DFT results

1. Y2ScInGa2N6 in Cm: PET-OMat-S (machine-learned potential) volume of the unit cell 300.5 Å³, number of atoms in the cell 24
2. BeGa2GeAs4 in I-42m: HSE06 volume of the conventional unit cell 340.8 Å³, number of formula units Z 2